crystal & space group & method & result \\
\hline
Cu$_2$TlAlSeS$_3$ & P1, no. 1 & HSE & volume of the conventional unit cell (8 atoms) 170.0 Å³ \\
Ho$_4$Rh$_7$Ge$_6$ & Im$\bar{3}$m, no. 229 & r²SCAN & unit cell volume 575.3 Å³; number of atoms in the cell 34; volume per atom 16.92 Å³ \\